First-principles data

| Compound | Space group | Method | Result |
|---|---|---|---|
| Sr2CrN3 | No. 2 | GW (G0W0 from r²SCAN) | calculated minimum vertical gap between the valence and conduction bands 1.73 eV; Z_VBM 0.71; quasi-particle pole strength at the conduction band bottom 0.74; calculated SOC-corrected band gap 1.67 eV; calculated minimum vertical band gap in the presence of SOC 1.73 eV |
| Ac2O2S | No. 164 | HSE06 | calculated minimum vertical gap between the valence and conduction bands 4.23 eV; calculated SOC-corrected band gap 4.01 eV; calculated minimum vertical band gap in the presence of SOC 4.15 eV |